DFT results

At the DFT (PBEsol) level, CuW<sub>4</sub>Nb<sub>2</sub>Ta in R-3m shows an incompressibility of 247 GPa. According to DFT (r2SCAN), LuErTe<sub>2</sub> in R-3m has a hyperbolic bandwidth of 0.00 eV, a chroma √(a*² + b*²) of 44, a perceptual lightness L* of 68, an a* of 3, a CIELAB yellow-blue coordinate b* of 43 and a smallest principal plasma frequency ħω_p of 5.88 eV.